Computed values

IrPdSi (F-43m) / PET-OMAD-S (machine-learned potential) / softest optical mode frequency at q = 0 (negative if unstable): 207.4 cm-1 / average linear thermal expansion coefficient at room temperature: 7.974 ppm/K / Gruneisen gamma at room temperature: 2.076 / heat capacity Cp at room temperature: 68.13 J/(mol K) / entropy at 298.15 K: 85.23 J/(mol K)
TiSi3O8 (Cmmm) / PET-OMAD-S (machine-learned potential) / softest optical mode frequency at q = 0 (negative if unstable): 150.6 cm-1 / average linear thermal expansion coefficient at room temperature: 4.871 ppm/K / Gruneisen gamma at room temperature: 1.247 / heat capacity Cp at room temperature: 188.3 J/(mol K) / entropy at 298.15 K: 126.1 J/(mol K)
Hf2MoAg (Fm-3m) / LDA / softest optical mode frequency at q = 0 (negative if unstable): 141.6 cm-1 / average linear thermal expansion coefficient at room temperature: 7.706 ppm/K / Gruneisen gamma at room temperature: 1.706 / heat capacity Cp at room temperature: 99.20 J/(mol K) / entropy at 298.15 K: 154.04 J/(mol K)
CdZr2Al (P4/mmm) / r2SCAN / softest optical mode frequency at q = 0 (negative if unstable): 91.22 cm-1 / average linear thermal expansion coefficient at room temperature: 10.05 ppm/K / Gruneisen gamma at room temperature: 1.506 / heat capacity Cp at room temperature: 96.64 J/(mol K) / entropy at 298.15 K: 135.08 J/(mol K)
MgSi2 (R-3m) / PET-OMAD-S (machine-learned potential) / softest optical mode frequency at q = 0 (negative if unstable): 175.4 cm-1 / average linear thermal expansion coefficient at room temperature: 11.87 ppm/K / linear thermal expansivity normal to the c-axis at room temperature: 11.77 ppm/K / linear thermal expansion coefficient parallel to the c axis at room temperature: 12.06 ppm/K / Gruneisen gamma at room temperature: 1.239 / heat capacity Cp at room temperature: 66.33 J/(mol K)
MgAg2Te2 (P-3m1) / PET-OMAD-S (machine-learned potential) / softest optical mode frequency at q = 0 (negative if unstable): 66.81 cm-1 / average linear thermal expansion coefficient at room temperature: 19.54 ppm/K / linear thermal expansivity normal to the c-axis at room temperature: 25.98 ppm/K / linear thermal expansion coefficient parallel to the c axis at room temperature: 6.682 ppm/K / Gruneisen gamma at room temperature: 1.912 / heat capacity Cp at room temperature: 125.85 J/(mol K)
In2Al2PAs3 (P-4m2) / r2SCAN / softest optical mode frequency at q = 0 (negative if unstable): 58.81 cm-1 / average linear thermal expansion coefficient at room temperature: 4.805 ppm/K / Gruneisen gamma at room temperature: 0.663 / heat capacity Cp at room temperature: 181.28 J/(mol K) / entropy at 298.15 K: 245.44 J/(mol K)
MgTaRu2 (Fm-3m) / r2SCAN / softest optical mode frequency at q = 0 (negative if unstable): 153.1 cm-1 / average linear thermal expansion coefficient at room temperature: 6.911 ppm/K / Gruneisen gamma at room temperature: 1.730 / heat capacity Cp at room temperature: 94.52 J/(mol K) / entropy at 298.15 K: 119.00 J/(mol K)